At the r2SCAN+rVV10 level, SrP (10$\bar{1}$0) [P$\bar{6}$2m]/BiVO$_{4}$ (110) [C2/c], fit 2 shows an interface separation energy of 1.08 J m⁻², a minimum distance across the interface d$_{min}$ of 2.46 Å and an interface dipole (ID) of -1.01 eV.
At the r2SCAN+rVV10 level, Pt (110) [Fm$\bar{3}$m]/Y$_{2}$O$_{3}$ (110) [Ia$\bar{3}$] (remark: this method failed a lab check: work of separation) shows an interface separation energy of 1.88 J m⁻².